Calculations on Ti₄NiAg (No. 123) with EAM (force field) yield a maximum zone-centre vibrational frequency of the computational cell of 292.4 cm^-1.
Calculations on Ta5GeB2 (I4/mcm) with r2SCAN yield a bare intraband plasma frequency ħω_p of 3.56 eV, a smallest eigenvalue of the unscreened plasma frequency tensor of 3.50 eV, a lowest volume plasmon energy Ep of 22.44 eV, a total solar absorptance of an opaque surface of 46 %, a luminous transmittance T_lum for a 10 nm thin film of 24 % and a width of the energy range where the principal components of Re ε differ in sign of 0.00 eV.